When glassy 40.8Al2O3·49.3ZrO2·9.9HfO2 is calculated with r2SCAN+rVV10 (remark: a learned potential made the glass), the mean Born charge of Al is 2.97 e, the mean Born charge of Hf is 4.67 e, the mean Born charge of O is -2.18 e and the mean Born charge of Zr is 4.82 e.